First-principles data

1. WBa3N4 (space group Pbca): r²SCAN+SOC VB spin splitting 0.00 meV, valence-band spin-splitting strength αv 0.00 eV Å, conduction-band spin splitting 0.00 meV, conduction-band spin-splitting constant α 0.00 eV Å
2. TlRbCsBr3 (space group P2_1/m): r²SCAN+SOC VB spin splitting 0.00 meV, valence-band spin-splitting strength αv 0.00 eV Å, conduction-band spin splitting 0.00 meV, conduction-band spin-splitting constant α 0.00 eV Å
3. KHgTlSe (space group F-43m): r²SCAN+SOC VB spin splitting 180 meV, conduction-band spin splitting 490 meV
4. ZnTlKBr4 (space group P2_1/m): r²SCAN+SOC VB spin splitting 0.00 meV, valence-band spin-splitting strength αv 0.00 eV Å, conduction-band spin splitting 0.00 meV, conduction-band spin-splitting constant α 0.00 eV Å
5. SiP (space group C2/m): r²SCAN+SOC VB spin splitting 0.00 meV, valence-band spin-splitting strength αv 0.00 eV Å, conduction-band spin splitting 0.00 meV, conduction-band spin-splitting constant α 0.00 eV Å
6. Tl2RbCsCl8 (space group I-4): r²SCAN+SOC VB spin splitting 1 meV, conduction-band spin splitting 0.00 meV
7. Tl2SeBr4Cl2 (space group I4/mmm): r²SCAN+SOC VB spin splitting 0.00 meV, valence-band spin-splitting strength αv 0.00 eV Å, conduction-band spin splitting 0.00 meV, conduction-band spin-splitting constant α 0.00 eV Å
8. Sr2YAgSe4 (space group P2/m): r²SCAN+SOC VB spin splitting 0.00 meV, valence-band spin-splitting strength αv 0.00 eV Å, conduction-band spin splitting 0.00 meV, conduction-band spin-splitting constant α 0.00 eV Å
9. AgInSeS (space group Cc): r²SCAN+SOC VB spin splitting 9 meV, valence-band spin-splitting strength αv 0.25 eV Å, conduction-band spin splitting 1 meV, conduction-band spin-splitting constant α 0.24 eV Å
10. K2Zn3Se4O12 (space group C2/c): r²SCAN+SOC VB spin splitting 0.00 meV, valence-band spin-splitting strength αv 0.00 eV Å, conduction-band spin splitting 0.00 meV, conduction-band spin-splitting constant α 0.00 eV Å
11. In5Ba2P5 (space group Pnma): r²SCAN+SOC VB spin splitting 0.00 meV, valence-band spin-splitting strength αv 0.00 eV Å, conduction-band spin splitting 0.00 meV, conduction-band spin-splitting constant α 0.00 eV Å
12. TiRbBr5 (space group Imm2): r²SCAN+SOC VB spin splitting 0.00 meV, valence-band spin-splitting strength αv 0.06 eV Å, conduction-band spin splitting 8 meV
13. Na4Ga3Si3O12Br (space group P-43n): r²SCAN+SOC VB spin splitting 0.00 meV, conduction-band spin splitting 0.00 meV
14. AuCs3H4 (space group Imm2): r²SCAN+SOC VB spin splitting 6 meV, conduction-band spin splitting 8 meV, conduction-band spin-splitting constant α 0.29 eV Å
15. PbGa2I2Br2 (space group C2/m): r²SCAN+SOC VB spin splitting 0.00 meV, valence-band spin-splitting strength αv 0.00 eV Å, conduction-band spin splitting 0.00 meV, conduction-band spin-splitting constant α 0.00 eV Å
16. AlAs (space group P4_2/mnm): r²SCAN+SOC VB spin splitting 0.00 meV, valence-band spin-splitting strength αv 0.00 eV Å, conduction-band spin splitting 0.00 meV, conduction-band spin-splitting constant α 0.00 eV Å